Crystal, Method, Remark, Result
Cm InGa3N4(010) [wurtzite (11-20)] on P21/m HfSe3(10-1), r²SCAN+rVV10, -, work of separation 0.68 J/m²; shortest distance across 1.94 Å; interface dipole -0.51 eV
film of Pt(111) on CaCrO4(100), r²SCAN+rVV10, this method failed a lab check: work of separation, work of separation 0.793 J/m²
film of TaB2(10-11) on cubic ZnS(110), r²SCAN+rVV10, this method failed a lab check: work of separation, work of separation 0.903 J/m²
R-3c InF3(10-14) on P2/c MgWO4(110), r²SCAN+rVV10, -, work of separation 2.05 J/m²; shortest distance across 1.90 Å; interface dipole 0.340 eV